Al0.125Ga0.875As/Al0.625Ga0.375As, strained to GaAs (110) was studied in HSE06 with spin–orbit coupling, where its electron barrier from the first layer into the second equals 0.225 eV, its hole barrier from the first layer into the second equals 0.287 eV, its computed first layer's gap equals 1.44 eV and its computed second layer's gap equals 1.95 eV.
Within r2SCAN meta-GGA, In6S7 [P21/m] is found to have an electronic permittivity of 8.76, a refractive index of 2.96, a birefringence of 0.087, a reflectance below the gap of 0.245, an electronic polarisability of 52.4 Å³ per formula unit and a highest polar longitudinal frequency of 317 cm-1.
tin sesquiselenide [R-3m, No. 166] was studied in r2SCAN+rVV10, where its elastic constant (C11) equals 82.0 GPa, its elastic constant (C12) equals 24.9 GPa, its elastic constant (C13) equals 23.4 GPa, its elastic constant (C33) equals 39.2 GPa, its elastic constant (C44) equals 8.4 GPa and its elastic constant (C14) equals -1.7 GPa.
Within r2SCAN+rVV10, ordered Cd0.25Zn0.75Sb2 [P2_1, No. 4] is found to have a magnetic moment of 0.00 μB/atom.
Within HSE06 hybrid DFT, Ge2HfO8Sn [Cmm2, No. 35] is found to have a computed band gap of 3.74 eV.
AgCd2InSe4 [I-42m, No. 121] was studied in PET-OMAD-S+D3(BJ) (machine-learned potential), where its volume equals 26.8 Å³/atom.
Within r2SCAN+U, F5Ni3O [P1, No. 1] is found to have an elastic constant (C11) of 165 GPa, an elastic constant (C12) of 106 GPa, an elastic constant (C13) of 94.3 GPa, an elastic constant (C22) of 178 GPa, an elastic constant (C23) of 81.0 GPa and an elastic constant (C33) of 206 GPa.
Within r2SCAN meta-GGA, Au4La3Zn7 [C2/m, No. 12] is found to have a width of hyperbolic range of 0.00 eV and a mean interband ε2 from 800 to 2500 nm of 52.